Simulation summary

Formula, Space group, Case, Functional, Remark, Result
Ba2CuAs3, Fmmm, -, r2SCAN+rVV10, -, nearest-neighbour Cu–As distance 2.32 angstrom; nearest-neighbour Ba–As distance 3.31 angstrom
SrIrRhO6, P312, "neutral Sr self-interstitial, supercell of 27 atoms", HSE06, -, DOS within ~0.4 eV of EF 0.039 states/eV per atom; electron spin polarization in an energy window around EF -7.88 %; total magnetic moment per cell 4 μ_B; largest local magnetic moment (spin contribution) 1.238 μ_B
orthorhombic AgGaS2, -, at T = 300 K, r2SCAN, -, frequency at 50% cumulative lattice thermal conductivity for 100 nm grains 34 1/cm; frequency at 90% cumulative lattice thermal conductivity for 100 nm grains 151 1/cm
MgMnN2, I-42d, (1 1 0) slab, r2SCAN, -, specific surface energy 1.45 J/m²
La3Pd4Ga2, C2/m, -, r2SCAN, -, ε2^inter(3 eV) 10; ε2^inter(5 eV) 7.9
Sc6TeSe5, C2/m, -, r2SCAN, -, N(EF) 0.57 per eV per atom
ThTe5, Cmcm, -, r2SCAN+D4, -, formation energy from the elements -0.70 eV atom⁻¹
Nd3AgSiS7, P6_3, -, r2SCAN, -, bulk modulus B 72 GPa
Pd5Pt6Sb, Immm, -, r2SCAN, -, 400–700 nm absorption cross section per volume of a sphere in water in the small-particle limit 15 μm²/μm³; 700–1350 nm absorption cross section per volume of a sphere in water in the small-particle limit 3.1 μm²/μm³
BiMg2FeO6, R3, -, r2SCAN+U, -, band gap pressure coefficient 16.6 meV/GPa; calculated ∂Eg/∂(ln V) -2.66 eV; calculated volume deformation potential of the minimum direct band gap -2.66 eV; d ln μ/d ln V of the magnetic moment μ 0.00; K 160 GPa
CdSc2O4, Fd-3m, -, AFQMC on cohesion (with the RPA's size correction), -, auxiliary-field QMC cohesive energy E_coh 6.009 eV atom⁻¹; fraction of the cohesive energy due to electron correlation 33 %
H-type La2Si2O7, -, -, r2SCAN, -, bulk modulus B 89 GPa
columbite-type CaNb2O6, -, -, r2SCAN, -, rms vibrational amplitude of O in the a direction at 298 K 0.087 angstrom; b-axis RMS displacement of O at 298 K 0.089 angstrom; rms displacement of O along c at 298 K 0.085 angstrom
Sr2AgCuBiAs, Cm, -, GAM, doubtful: it includes the strain energy of another functional's geometry, mixing enthalpy with respect to P-6m2 Sr2AgCuAs2 and P-6m2 Sr2AgCuBi2 19.05 meV per atom
Cs2TlIrCl6, Fm-3m, -, vdW-DF3-opt2, -, atomic volume 29.9 Å^3/atom
trigonal CaMg2N2(10-11)/tetragonal MgGeAs2(110) interface, -, -, r2SCAN+rVV10, -, ideal work of separation (W_sep) 0.86 J/m²; minimum atom–atom distance between film and substrate 2.05 angstrom; interfacial dipole shift -2.33 eV
Ru6Cu3Sb8, P-3m1, -, r2SCAN, -, mean Ru Bader volume 17.2 Å^3; mean Cu Bader volume 12.8 Å^3; mean Sb Bader volume 22.0 Å^3
BaGe7P12, R-3, -, r2SCAN, -, fixed-lattice dE_CBM/dT at 300 K -0.34 meV/K; fixed-lattice zero-point renormalisation of the conduction band edge -65 meV; conduction band edge shift at 300 K (fixed lattice) -133 meV
La3ZnAlS7, P63, "(11-20) surface, ending in La over S", r2SCAN, -, empty surface state depth below EC 0.12 eV; scalar surface stress ½ Tr f (positive if tensile) 0.3 N/m
KZr2F8, C2/m, -, r2SCAN, -, N(EF) 0.26 per eV per atom
AgZnGaS3, Cm, "temperature: 300, mass of: S, mass: 79.0", "Boltzmann equation in r2SCAN+rVV10, with S's mass set to 79", -, "share of κ_lat due to interband phonon tunnelling at 300 K (r2SCAN, Boltzmann equation, mass substitution on one element) 4.12 %; four-phonon scattering fraction for heat-carrying modes at 300 K from the Boltzmann transport equation with r2SCAN and an altered atomic mass for one element 25.5 %; phonon mean free path at 50% cumulative lattice thermal conductivity at 300 K (BTE, r2SCAN, one element's mass changed) 52.5 nm; κph,a (300 K, r2SCAN BTE, modified mass for one atomic species) 2.46 W/m·K; κL along b at 300 K (r2SCAN, phonon BTE, modified mass for one element) 3.26 W/m·K; r²SCAN Boltzmann transport lattice thermal conductivity κ_lat along c at 300 K with an artificial mass for one element 2.41 W/m·K"
Sr2CoN, I4/mcm, "double counting: fixed, bands: r2scan, kelvin: 600", "r2SCAN+DMFT at 600 K with a fixed double counting, paramagnetic", -, "paramagnetic DMFT band gap 0.0 eV; m*/m_DFT from DMFT 1.25; γ_DMFT per f.u. 7.2 mJ/(mol K²); DMFT long-time local moment along one axis in the paramagnetic state, maximum over sites 0.23 μ_B; largest instantaneous local magnetic moment along one axis from DMFT 1.42 μ_B"
Rb2Tl3InCl6, C2/m, -, r2SCAN+rVV10, -, electron band mass 0.49 m0
cubic PbSe(100) on an orthorhombic Sr3GeO(010) substrate, -, -, r2SCAN+rVV10 with HSE06 band edges, -, valence-band edge of the film above that of the substrate -1.31 eV; conduction-band edge of the film above that of the substrate -1.66 eV